LiBiO2 (space group R-3m) by LDA → unit cell volume (hexagonal axes, 12 atoms) 153.8 Å³
YSc$_{2}$InN$_{4}$ (space group I4/mmm) by PET-OMAD-S (machine-learned potential) → unit cell volume 197.7 Å³, number of formula units Z 2